Computed values

We ran HISS on Au9CdIn2 (P-3m1) and found that its density of states within about 0.4 eV of the Fermi energy is 0.239 states/eV per atom. We ran DFT-PBEsol on tetragonal Zr8CoNi3 (P422, #89) and found that its density of states within about 0.4 eV of the Fermi energy is 1.129 states/eV per atom, its VRH shear modulus G is 25.83 GPa, its aggregate Young's modulus Y (VRH) is 72.66 GPa, its ω_max(Γ) of the simulation cell is 217.7 cm⁻¹, its ΔE_mix vs. I4/mcm Zr2Co and I4/mcm Zr2Ni is -0.174 meV per atom and its Poisson's ratio (Hill) is 0.407. We ran hybrid DFT (HSE06) on SrIn5 (F-43m) and found that its density of states within about 0.4 eV of the Fermi energy is 0.487 states/eV per atom. We ran rev-vdW-DF2 on Ti substituting for Si in fluorite-type CoSi2 (Fm-3m) (1 in 16) and found that its density of states within about 0.4 eV of the Fermi energy is 0.409 states/eV per atom. When Ti3Ag (P63/mmc) is calculated with DFT (r2SCAN), the density of states within about 0.4 eV of the Fermi energy is 1.367 states/eV per atom and the ω_max(Γ) of the simulation cell is 267.4 cm⁻¹. We ran DFT-PBEsol on Sr_{Ca} in tetragonal CaSc2Pt3 (P4/mmm, #123) (1/4 substitution) and found that its density of states within about 0.4 eV of the Fermi energy is 0.507 states/eV per atom. When Sb_{Ge} (site 2 of 3) in orthorhombic Sr2Pd3InGe4 (C222, #21) (1/12 substitution) is calculated with optB88-vdW, the density of states within about 0.4 eV of the Fermi energy is 0.429 states/eV per atom. We ran hybrid DFT (HSE06) on Zr3As4 (I-43d) and found that its density of states within about 0.4 eV of the Fermi energy is 0.143 states/eV per atom. We ran hybrid DFT (HSE06) on tetragonal ThGeSe (I4/mmm, #139) and found that its density of states within about 0.4 eV of the Fermi energy is 0.149 states/eV per atom and its ω_max(Γ) of the simulation cell is 197.1 cm⁻¹. We ran DFT-PBEsol on triclinic Cu10Sn5Te14I (P1, #1) (remark: doubtful: the average over energy may be far from the value at the Fermi level itself, and can even change the other way) and found that its density of states within about 0.4 eV of the Fermi energy is 0.292 states/eV per atom. We ran DFT (r2SCAN) on Y_{In} in hexagonal Ni3In (1/6 substitution) and found that its density of states within about 0.4 eV of the Fermi energy is 0.844 states/eV per atom, its cell spin magnetic moment is 3.887 μB and its max. atomic spin moment ms is 0.272 μB. We ran vdW-DF2 on ZrSeTe (P2/m) and found that its density of states within about 0.4 eV of the Fermi energy is 0.228 states/eV per atom.